First-principles data

| compound | symmetry | functional | result |
|---|---|---|---|
| C14H11GdN2O11 | P-1 | r2SCAN+rVV10 | mean spins with what they induce (Gd) 7 μB |
| CaEu2(BO3)2 | C2/m, no. 12 | r2SCAN+U | mean spins with what they induce (Eu) 7 μB |
| FePd3O6 | Cmmm | r2SCAN+U | mean spins with what they induce (Fe) 4 μB |
| Zr2FeIr2CuAl2 | P-4m2, no. 115 | r2SCAN | mean spins with what they induce (Fe) 1.85 μB |